Calculated properties

formula; space group; case; functional; remark; lowest zone-center optical phonon frequency (negative if imaginary) [cm-1]
InGa₃AlP₅; R3m; -; PBEsol; -; 47.34
RuPt; P4/mmm; strained +6.75% in shear between [100] and [001]; PBEsol+SOC; -; 129.0
L12 PdCu₃; Pm3̄m; under 3 GPa; EAM (force field); -; 148.6
orthorhombic MoB; -; -; vdW-DF3-opt2; -; 197.9
TiCuB; Cmcm; -; HSE06; -; 183.7
Ag₂ZnSnSe₃S; Cm; -; r²SCAN; -; 34.54
Cu₃Sn; P6₃/mmc; -; PET-OMAD-S (machine-learned potential); -; 57.71
Mg₄S₃Te; R3m; -; PBEsol; -; 35.86
In₂TlAl₂Sb₅; Imm2; -; r²SCAN; -; 25.89
WAu₅; Cmmm; -; r²SCAN; -; 53.27
Sc2WB6; P6/mmm; -; PET-OMAD-S (machine-learned potential); -; 210.5
NiAu₄Ag; P4/mmm; strained +4.5% in shear between [100] and [001]; EAM (force field); -; 42.40
In5As2Sb3; R3m; +1.5% biaxial strain in the (11-20) plane, other dimensions held; r²SCAN; -; 27.45
MgRhZn; Amm2; +3% (100) biaxial strain; r²SCAN; -; 87.21
Rh₂Pd₂SbAs; P4mm; -; PBEsol; -; 58.79
In₂PAs; R3m; +3% (0001) biaxial strain; PET-OMat-S (machine-learned potential); -; 38.99
TaZrCrRu; P4mm; lattice parameters set to TaNbCrRu values; MACE-MPA-0 (machine-learned potential); -; 96.17
LaCdSi₂; P3̄m1; -; PBEsol; -; 48.46
cubic CaF₂; -; strained +1.12% in shear between [110] and [001]; AM05; -; 250.1
LaNiGe; P6̄m2; -; PET-OMat-S (machine-learned potential); -; 102.2
Y₂Ag₂Te; P6̄m2; -; HSE06; -; 43.42
YScSi; P4/nmm; -; HSE06; -; 121.5
WGe; P2₁3; -; HSE06; -; 52.51
InAl₂PAs₂; I4̄m2; -; GFN1-xTB (tight binding); -; 24.91
NbRuCo₂; P4/mmm; lattice parameters set to VRuCo₂ values; HSE06; doubtful; 218.3
CsRbHOCl; P1; +1.5% (001) biaxial strain; HISS; -; 34.87
SnMoGe₂; Pmc2₁; -; PBEsol; -; -31.42
Mn2InGa; P4/mmm; -; HSE06; doubtful; 75.20
In₂Te; R3̄m; -; PET-MAD-S 1.6 (machine-learned potential); -; 46.99
GeSiC₂; R3m; under 20 GPa; r²SCAN; -; 163.2
Mg₃La₂O₆; R3m; -; PBEsol; -; 48.83
Li₂GaBS₄; I4̄; -; PET-OMat-S (machine-learned potential); -; 127.0